{"formula": "tetragonal Zn2GeS4", "sg": "I-42m", "xc": "DFT-HSE06", "unit-cell volume [Å³]": 303.7, "number of atoms in the cell": 14}
{"formula": "orthorhombic LaInO3", "xc": "DFT-PBEsol", "unit-cell volume [Å³]": 278.0, "number of formula units Z": 4}
{"formula": "tetragonal CaAgAs", "sg": "I41md", "xc": "SevenNet-l3i5 (machine-learned potential)", "unit-cell volume (12 atoms) [Å³]": 295.1}
{"formula": "orthorhombic TeF4", "sg": "P212121", "xc": "r²SCAN+rVV10", "unit-cell volume [Å³]": 283.0, "number of atoms in the cell": 20}
{"formula": "orthorhombic Fe7Co", "sg": "Pmmm", "xc": "DFT-r2SCAN", "unit-cell volume (8 atoms) [Å³]": 92.93}
{"formula": "monoclinic TlBiO2", "sg": "C2/c", "xc": "r²SCAN+rVV10", "unit-cell volume [Å³]": 326.7, "number of formula units Z": 4}
{"formula": "tetragonal Rb3Hg2Cl7", "sg": "I4/mmm", "xc": "r²SCAN+rVV10", "unit-cell volume (Z = 2) [Å³]": 727.9}
{"formula": "cubic FeIr2Ge", "sg": "Fm-3m", "xc": "DFT-r2SCAN", "remark": "doubtful", "unit-cell volume (Z = 4) [Å³]": 222.5, "volume per atom [Å³]": 13.90}
{"formula": "trigonal HgS", "sg": "P3221", "xc": "PET-MAD-S 1.6 (machine-learned potential)", "unit-cell volume (6 atoms) [Å³]": 150.1}
{"formula": "orthorhombic Sc2O3", "sg": "Pbca", "xc": "DFT-PBEsol", "unit-cell volume (Z = 8) [Å³]": 452.2}
{"formula": "monoclinic CsTmP4O12·6H2O", "sg": "C2/c", "xc": "DFT-r2SCAN", "unit-cell volume [Å³]": 1583, "number of formula units Z": 4, "volume per atom [Å³]": 10.99}
{"formula": "CsErTe2", "sg": "R-3m", "xc": "r²SCAN+rVV10", "unit-cell volume (hexagonal axes, Z = 3) [Å³]": 458.9}
{"formula": "trigonal Sr2Sc2O5", "sg": "P-3m1", "xc": "DFT-r2SCAN", "unit-cell volume [Å³]": 120.5, "number of atoms in the cell": 9}
{"formula": "tetragonal ordered Hf0.75Zr0.25O2", "sg": "P-42m", "xc": "DFT-PBE", "unit-cell volume [Å³]": 135.2, "number of atoms in the cell": 12, "volume per atom [Å³]": 11.26}
{"formula": "3R delafossite YCuO2", "xc": "PET-OMAD-S+D3(BJ) (machine-learned potential)", "unit-cell volume (hexagonal axes, 12 atoms) [Å³]": 177.0, "volume per atom [Å³]": 14.75}
{"formula": "hexagonal Ba4Ge3S9Cl2", "sg": "P63", "xc": "SCAN", "unit-cell volume (Z = 2) [Å³]": 1023, "volume per atom [Å³]": 28.42}
{"formula": "monoclinic Sn8Bi2As3P", "sg": "Pm", "xc": "DFT-r2SCAN", "unit-cell volume [Å³]": 377.7, "number of atoms in the cell": 14}
{"formula": "Zr3Au2Ga", "sg": "P4/mmm", "xc": "r²SCAN+rVV10+SOC", "unit-cell volume (Z = 1) [Å³]": 113.0}
{"formula": "hexagonal KScO2", "sg": "P63/mmc", "xc": "SevenNet-l3i5 (machine-learned potential)", "unit-cell volume (Z = 2) [Å³]": 112.8}
{"formula": "orthorhombic Ca2PdO4", "sg": "Cmmm", "xc": "MACE-MPA-0 (machine-learned potential)", "unit-cell volume [Å³]": 201.3, "number of atoms in the cell": 14, "volume per atom [Å³]": 14.38}
{"formula": "trigonal Na2WCl6", "sg": "P-31c", "xc": "r²SCAN+rVV10", "unit-cell volume [Å³]": 439.6, "number of formula units Z": 2}
{"formula": "rhombohedral P4Te3", "sg": "R-3m", "xc": "DFT-r2SCAN", "remark": "doubtful: it relaxed to a cell whose proportions differ from the given one's by over 8%", "unit-cell volume (hexagonal axes) [Å³]": 493.1, "number of formula units Z": 3}
{"formula": "CaPb3Ge2O8", "sg": "C2", "xc": "DFT-PBEsol", "unit-cell volume [Å³]": 422.3, "number of atoms in the cell": 28, "volume per atom [Å³]": 15.08}
{"formula": "DyBi2O4Cl", "sg": "P4/mmm", "xc": "MACE-MPA-0 (machine-learned potential)", "unit-cell volume [Å³]": 138.5, "number of atoms in the cell": 8}